First-principles data

crystal & symmetry & method & cell volume [Å³] & number of formula units Z & volume per atom [Å³] \\
\hline
LaCoGe3 & I4mm & r2SCAN & 185.6 & 2 & 18.56 \\